Simulation summary

crystal, symmetry, method, remark, result, experiment
GaTiSe3, Pnma, HSE06, -, computed lowest direct bandgap 1.22 eV, -
NaCr2AmO8, I-4m2, HSE06, -, computed lowest direct bandgap 2.28 eV, -
BaSrY4Cu2O10, Pmc21, HSE06, -, computed lowest direct bandgap 3.82 eV, -
Co3FeS4, P-43m, HSE06, -, computed lowest direct bandgap 0.98 eV, -
Sr2CdRhO6, P21/c, HSE06, -, computed lowest direct bandgap 1.60 eV, -
Li2UTi2Se6, C2/m, HSE06, -, computed lowest direct bandgap 1.02 eV, -
TlZnAlF6, Imma, HSE06, -, computed lowest direct bandgap 6.77 eV; computed band gap including spin-orbit coupling 6.40 eV; computed SOC-corrected minimum direct gap 6.47 eV, -
Rb6MgF8, Fm-3m, HSE06, -, computed lowest direct bandgap 6.86 eV; computed band gap including spin-orbit coupling 6.79 eV, -
Rb2K2Au2O, Immm, HSE06, -, computed lowest direct bandgap 1.89 eV; computed band gap including spin-orbit coupling 1.63 eV; computed SOC-corrected minimum direct gap 1.84 eV, -
zinc-blende CdTe, F-43m, HSE06+D3, -, computed lowest direct bandgap 1.69 eV; computed band gap including spin-orbit coupling 1.39 eV; ρ 5.96 g/cm³; energy relative to competing phases -250 meV/atom, "band gap = 1.5 eV (zinc blende), band gap = 1.45 eV (298 K), density = 5.87 g/cm³ (zincblende)"
La2MgZnS5, Cmc21, HSE06, -, computed lowest direct bandgap 2.24 eV; computed band gap including spin-orbit coupling 2.00 eV, -
AgNiCo2F8, Cmmm, HSE06, -, computed lowest direct bandgap 1.05 eV, -
Rb2LiTiF6, Immm, r2SCAN+U, -, computed lowest direct bandgap 1.95 eV, -
Be3GeTe5, P1, HSE06, -, computed lowest direct bandgap 1.71 eV; computed band gap including spin-orbit coupling 0.88 eV, -
Na2PbF6, P-31m, r2SCAN, -, computed lowest direct bandgap 4.24 eV; computed band gap including spin-orbit coupling 4.19 eV, -
Cu12Ti5O16, I23, HSE06, -, computed lowest direct bandgap 3.53 eV; ρ 3.11 g/cm³; energy relative to competing phases 91 meV/atom, -
Er2O2S, P-3m1, HSE06, 4f levels left out, computed lowest direct bandgap 4.29 eV, -
C18H15Cl2N3O2, P-1, HSE06, -, computed lowest direct bandgap 4.15 eV; computed band gap including spin-orbit coupling 4.11 eV, -
Zn2SnSiAs4, I-4, HSE06, -, computed lowest direct bandgap 1.35 eV; ρ 5.09 g/cm³; energy relative to competing phases 7 meV/atom, -
Ca3SiN3F, C2/c, r2SCAN, -, computed lowest direct bandgap 3.02 eV, -
RbHoS2, R-3m, HSE06, 4f levels left out, computed lowest direct bandgap 3.97 eV, -
Ba9Y2Si6O24, R-3, HSE06, -, computed lowest direct bandgap 6.41 eV; computed band gap including spin-orbit coupling 6.27 eV, -
FrTl4Br5, Immm, HSE06, -, computed lowest direct bandgap 3.32 eV; computed band gap including spin-orbit coupling 3.02 eV; computed SOC-corrected minimum direct gap 3.07 eV, -
KLiU2S4, Cmcm, r2SCAN, -, computed lowest direct bandgap 0.39 eV, -
Y2VO4(AsO4), I-4m2, HSE06, -, computed lowest direct bandgap 5.06 eV; computed band gap including spin-orbit coupling 5.06 eV, -
Sr2MgO2Cl2, I4/mmm, r2SCAN, -, computed lowest direct bandgap 4.64 eV, -
Y6AmO12, R-3, HSE06, -, computed lowest direct bandgap 2.00 eV, -
Rb2CePa2Te6, C2/m, HSE06, -, computed lowest direct bandgap 0.07 eV, -
ThAsI, Pnma, HSE06, -, computed lowest direct bandgap 1.23 eV, -
Mg3PoO6, R-3, HSE06, -, computed lowest direct bandgap 3.30 eV; computed band gap including spin-orbit coupling 3.20 eV; computed SOC-corrected minimum direct gap 3.33 eV, -
C30H24N6, P-1, HSE06, -, computed lowest direct bandgap 2.57 eV; computed band gap including spin-orbit coupling 2.54 eV, -
RbHgF, P4/nmm, HSE06, -, computed lowest direct bandgap 1.94 eV; computed band gap including spin-orbit coupling 1.40 eV; computed SOC-corrected minimum direct gap 1.81 eV, -